According to r2SCAN with HSE06 band edges, the C49-TiSi2/Si(110) interface, with segregated Zr (remark: this method failed its lab check) has an n-type Schottky barrier height of 0.40 eV and a p-type Schottky barrier height of 0.72 eV.
At the r2SCAN+rVV10 with HSE06 band edges level, Pm-3m TmMg(110) on I-42d AgInSe2(101) (remark: this method failed a lab check: a barrier's change between two metals on one substrate; 4f levels left out) shows an n-type Schottky barrier height of 0.38 eV and a p-type Schottky barrier height of 0.50 eV.
According to r2SCAN+rVV10 with HSE06 band edges, 1L phosphorene supported on Pb(100) (remark: this method failed a lab check: a barrier's change between two contacts, against spectra) has an n-type Schottky barrier height of 0.374 eV and a p-type Schottky barrier height of 1.143 eV.
According to r2SCAN with HSE06 band edges, the YIr/InGaP2(001) interface (remark: this method failed its lab check) has an n-type Schottky barrier height of 0.49 eV and a p-type Schottky barrier height of 1.24 eV.
According to r2SCAN, chlorine in an interstitial site at the 4H-SiC(0001)/TiN(111) interface (incorporated dose: 3.05x10^14 at/cm2) (remark: the cell has a built-in field; a lone dopant may differ; an idealized interface; this method failed its lab check on Si and Ge) has an electron injection barrier at the contact of 0.63 eV and a ΦBp of 1.97 eV.
At the r2SCAN+rVV10 with HSE06 band edges level, a film of TiN(100) (Fm-3m) on YCuS2(100) (Pnma) (remark: this method failed a lab check: a barrier's change between two metals on one substrate) shows an n-type Schottky barrier height of 0.688 eV and a p-type Schottky barrier height of 1.96 eV.
According to r2SCAN with HSE06 band edges, PdSn3 on ZnS(110) (remark: this method failed its lab check) has an n-type Schottky barrier height of 1.51 eV and a p-type Schottky barrier height of 1.84 eV.
At the r2SCAN+rVV10 with HSE06 band edges level, a film of HfIr3(110) (Pm-3m) on CuAlO2(01-12) (R-3m) (remark: this method failed a lab check: a barrier's change between two metals on one substrate) shows an n-type Schottky barrier height of 1.48 eV and a p-type Schottky barrier height of 2.01 eV.
According to r2SCAN+rVV10 with HSE06 band edges, Fm-3m Al(110) on Pnma LaScO3(100) (remark: this method failed a lab check: a barrier's change between two metals on one substrate) has an n-type Schottky barrier height of 1.98 eV and a p-type Schottky barrier height of 3.86 eV.
According to r2SCAN with HSE06 band edges, the Ag3In/SiGe(001) interface (remark: this method failed its lab check) has an n-type Schottky barrier height of 0.80 eV and a p-type Schottky barrier height of 0.23 eV.
According to r2SCAN with HSE06 band edges, the Zr5Ge3/AlGaAs2(110) interface (remark: this method failed its lab check) has an n-type Schottky barrier height of 0.67 eV and a p-type Schottky barrier height of 1.07 eV.
At the r2SCAN+rVV10 with HSE06 band edges level, P42/mnm TaO2(110) on Pmc21 InGaN2(110) [wurtzite (10-10)] (remark: this method failed a lab check: a barrier's change between two metals on one substrate) shows an n-type Schottky barrier height of -0.14 eV and a p-type Schottky barrier height of 1.74 eV.
At the r2SCAN+rVV10 with HSE06 band edges level, a film of TiN(100) (Fm-3m) on Ag3AsS3(11-20) (R3c) (remark: this method failed a lab check: a barrier's change between two metals on one substrate) shows an n-type Schottky barrier height of 0.327 eV and a p-type Schottky barrier height of 1.45 eV.
According to r2SCAN+rVV10 with HSE06 band edges, Mo(110) on Nb2O5(100) (B-type pentoxide structure) has an n-type Schottky barrier height of 0.46 eV.
At the r2SCAN level, Si in place of Ga at the interface of ErAs(001) on GaAs(001), ending in As (1.56×10¹⁴ per cm²) (remark: a nearly equal site gives another shift; the Fermi level reaches a band edge; a lone dopant may differ; an idealized interface; this method failed its lab check on Si and Ge) shows an electron injection barrier at the contact of 0.48 eV and a ΦBp of 0.48 eV.
According to r2SCAN+rVV10 with HSE06 band edges, Ir(111) on an α-silicon nitride-structured Si3N4(0001) substrate has an n-type Schottky barrier height of 4.22 eV.
At the r2SCAN with HSE06 band edges level, the Rh2P/Ge(001) interface (remark: this method failed its lab check) shows an n-type Schottky barrier height of 0.53 eV and a p-type Schottky barrier height of 0.12 eV.
According to r2SCAN+rVV10 with HSE06 band edges, a film of LaPb3(100) (Pm-3m) on BaWO4(001) (I41/a) (remark: this method failed a lab check: a barrier's change between two metals on one substrate) has an n-type Schottky barrier height of 0.72 eV and a p-type Schottky barrier height of 5.49 eV.
According to r2SCAN+rVV10 with HSE06 band edges, I4/mmm Pt2Si(112) on P42/mnm SnO2(100) (remark: this method failed a lab check: a barrier's change between two metals on one substrate) has an n-type Schottky barrier height of 0.04 eV and a p-type Schottky barrier height of 2.82 eV.
According to r2SCAN with HSE06 band edges, the ZrC/AlN(0001) interface (remark: this method failed its lab check) has an n-type Schottky barrier height of 3.50 eV and a p-type Schottky barrier height of 2.10 eV.
At the r2SCAN+rVV10 with HSE06 band edges level, 1L TiS3 supported on Ru(0001) (remark: the sheet didn't stay whole; this method failed a lab check: a barrier's change between two contacts, against spectra) shows an n-type Schottky barrier height of 0.130 eV and a p-type Schottky barrier height of 0.985 eV.
According to r2SCAN with HSE06 band edges, the MoNi3/GaN(0001) interface (remark: this method failed its lab check) has an n-type Schottky barrier height of 0.81 eV and a p-type Schottky barrier height of 2.34 eV.
According to r2SCAN+rVV10 with HSE06 band edges, a film of ZrTe3(001) (P21/m) on SrGd2O4(001) (Pnma) (remark: this method failed a lab check: a barrier's change between two metals on one substrate; 4f levels left out) has an n-type Schottky barrier height of 2.70 eV and a p-type Schottky barrier height of 2.38 eV.
At the r2SCAN+rVV10 with HSE06 band edges level, CuAu(101) on a CaMoO4(112) substrate shows an n-type Schottky barrier height of 1.00 eV.